Computed values

Task: estimate the r2SCAN result for La6Au8Zn3 in Pm (no spin).
Answer: calculated density 10.30 g/cm^3, cohesive energy Ec 4.00 eV per atom and DOS at EF 0.719 per eV per atom

Q: What does HSE06 give for La2Sc3GaN6 in Pm?
A: The calculated density is 5.900 g/cm^3, the average nearest-neighbour interatomic distance is 2.260 angstrom, the lattice parameter a is 5.901 angstrom, the lattice parameter b is 3.293 angstrom, the length of lattice vector c is 8.208 angstrom and the conventional unit cell angle β is 91.81 °.

Task: estimate the r2SCAN result for ZnAu₂Mg in P4/mmm.
Answer: calculated density 12.19 g/cm^3, average nearest-neighbour interatomic distance 2.783 angstrom, lattice parameter a 4.375 angstrom, length of lattice vector c 3.443 angstrom and average Au-site bond length (12 nearest neighbors) 2.887 angstrom

Task: estimate the r2SCAN result for a-Ti₅₇Ta₂₆Zr₁₇ (remark: a learned potential made the glass).
Answer: mass density (ρ) 8.016 g/cm^3, average CN 12.247, average distance between bonded atoms 2.969 angstrom and ΔE_form 0.155 eV per atom

Q: What does r2SCAN+rVV10 give for Dy2(CN2)NCl in Cmmm?
A: The calculated density is 6.40 g/cm^3 and the decomposition energy (negative if stable) is -19 meV per atom.

Task: estimate the r2SCAN+rVV10 result for non-crystalline 52.7Al₂O₃-24.4ZrO₂-15.3TiO₂-7.6HfO₂ (mol%) (remark: a learned potential made the glass).
Answer: mass density (ρ) 4.13 g/cm^3

Task: estimate the r2SCAN+rVV10 result for Sn₂SeS in Pmc2₁.
Answer: calculated density 5.57 g/cm^3, decomposition energy (negative if stable) 5 meV per atom and cohesive energy Ec 3.67 eV per atom

Task: estimate the r2SCAN result for Al₃ZnRh₄ in Im3̄m.
Answer: calculated density 8.78 g/cm^3, decomposition energy (negative if stable) 8 meV per atom, cohesive energy Ec 5.28 eV per atom and DOS at EF 0.18 per eV per atom